We ran r²SCAN+U+rVV10 on TlAgVI6 [C2] and found that its cell volume per atom is 37.7 A^3/atom.

When Zr4NiCu [I422] is calculated with r²SCAN, the cell volume per atom is 18.6 A^3/atom.

We ran HSE06 on ordered PbSn0.5Si0.5Sb2 [I-4] (at 4.5 GPa) and found that its cell volume per atom is 25.9 A^3/atom.

When BeSe2 [Pnnm] (at 2 GPa) is calculated with PBEsol+D3, the cell volume per atom is 16.5 A^3/atom.

We ran r²SCAN on Ti3FeC4 [Cmmm] and found that its cell volume per atom is 9.7 A^3/atom.

We ran HSEsol on Ca2Ni2O5 [P4/mmm] and found that its cell volume per atom is 10.6 A^3/atom.

When Ba3Ta2O8 [R-3m] is calculated with r²SCAN, the cell volume per atom is 17.5 A^3/atom.

We ran r²SCAN on Cs2Ir5O10 [C2/m] and found that its cell volume per atom is 17.4 A^3/atom.

When TlPdPu2S4 [Cmcm] is calculated with r²SCAN, the cell volume per atom is 24.1 A^3/atom.

When Ti2AlN [R3m] is calculated with r²SCAN, the cell volume per atom is 13.1 A^3/atom.

We ran HSE06+D3 on ordered Hg0.5Cd0.5Te [R3m] and found that its cell volume per atom is 33.4 A^3/atom.

When lanthanum nickel borocarbide [I4/mmm] is calculated with PBEsol, the cell volume per atom is 11.4 A^3/atom.

We ran r²SCAN+rVV10 on Cr12P7 [P-6] (no spin) and found that its cell volume per atom is 11.4 A^3/atom.

When CsTlZnCl4 [P2_1/m] is calculated with r²SCAN+rVV10, the cell volume per atom is 29.6 A^3/atom.

We ran r²SCAN on CaSc2Ga9 [P4/mmm] and found that its cell volume per atom is 17.8 A^3/atom.

We ran PBEsol on ordered Cu2ZrSe1.5S1.5 [Cm] (-3% biaxial strain in the (001) plane) and found that its cell volume per atom is 18.7 A^3/atom.

We ran r²SCAN on YZr3Fe8 [R3m] and found that its cell volume per atom is 15.3 A^3/atom.

We ran LDA on MgCd8 [I4/mmm] and found that its cell volume per atom is 19.8 A^3/atom.

We ran SOGGA on AuAg2Zn [C2/m] and found that its cell volume per atom is 15.8 A^3/atom.

When Y2Pd3Ge2 [C2/m] is calculated with r²SCAN, the cell volume per atom is 18.7 A^3/atom.

When Li4NiRuO6 [C2] is calculated with r²SCAN+U, the cell volume per atom is 8.7 A^3/atom.

When Ra4Mg4Sb3PH4 [P3m1] is calculated with r²SCAN, the cell volume per atom is 26.3 A^3/atom.

We ran r²SCAN+SOC on CaLaIrCu [P3m1] and found that its cell volume per atom is 24.4 A^3/atom.

When SrCeNi2Ge4 [Amm2] is calculated with r²SCAN, the cell volume per atom is 19.2 A^3/atom.